Calculated properties

r²SCAN+rVV10 run on interface between Fe(110) and Zr-terminated CaZrO3(010) (remark: this method failed a lab check: a work of adhesion's change between two substrates) finished: work of separation W_sep = 1.76 J m⁻², W_adh (upper limit 2 × metal surface energy) = 1.76 J m⁻², equilibrium contact angle = 112 degrees
r²SCAN+rVV10 run on I4/mmm Hf3Te2(001) on P4/nmm InBi(001) finished: work of separation W_sep = 0.293 J m⁻², shortest interfacial contact distance = 3.49 Å, ΔΦ (film relative to the substrate) = -0.408 eV
r²SCAN+rVV10 run on interface between Sn(100) and Ca-terminated CaTiO3(010) (remark: this method failed a lab check: a work of adhesion's change between two substrates) finished: work of separation W_sep = 0.67 J m⁻², W_adh (upper limit 2 × metal surface energy) = 0.67 J m⁻², equilibrium contact angle = 83 degrees
r²SCAN+rVV10 run on cubic Fe4N(111)/hexagonal HfB2(0001) interface finished: work of separation W_sep = 5.43 J m⁻², shortest interfacial contact distance = 2.20 Å, ΔΦ (film relative to the substrate) = 0.761 eV